First-principles data

r²SCAN run on TbFe2B2 in I4/mmm finished: isochoric heat capacity (50 K) = 17.5 J/(mol K), isochoric heat capacity (100 K) = 46.5 J/(mol K), isochoric heat capacity (200 K) = 83.0 J/(mol K), isochoric heat capacity (298 K) = 101.0 J/(mol K), isochoric heat capacity (600 K) = 118.0 J/(mol K), isochoric heat capacity (1000 K) = 122.0 J/(mol K)
r2SCAN+U run on Fe3Al2Si3O12 in Cc finished: isochoric heat capacity (50 K) = 32 J/(mol K), isochoric heat capacity (100 K) = 112 J/(mol K), isochoric heat capacity (200 K) = 248 J/(mol K), isochoric heat capacity (298 K) = 334 J/(mol K), isochoric heat capacity (600 K) = 440 J/(mol K), isochoric heat capacity (1000 K) = 476 J/(mol K); vs expt.: Fe3Al2Si3O12 (almandine, Ia-3d): heat capacity 350.3 J/(mol K) (298 K)
r²SCAN run on MgPa4O10 in I4/m finished: isochoric heat capacity (50 K) = 57 J/(mol K), isochoric heat capacity (100 K) = 141 J/(mol K), isochoric heat capacity (200 K) = 260 J/(mol K), isochoric heat capacity (298 K) = 312 J/(mol K), isochoric heat capacity (600 K) = 357 J/(mol K), isochoric heat capacity (1000 K) = 368 J/(mol K)
r²SCAN run on Sr2B2O5 in P2_1/c finished: isochoric heat capacity (50 K) = 29.7 J/(mol K), isochoric heat capacity (100 K) = 74.7 J/(mol K), isochoric heat capacity (200 K) = 121.5 J/(mol K), isochoric heat capacity (298 K) = 148.5 J/(mol K), isochoric heat capacity (600 K) = 191.7 J/(mol K), isochoric heat capacity (1000 K) = 210.6 J/(mol K)